Computed values

According to M08-SO, Ga6AsSb5 in Pmm2 (remark: doubtful: the run may have ended in a false, metastable or unconverged electronic or spin state) has a calculated smallest direct gap of 0.879 eV.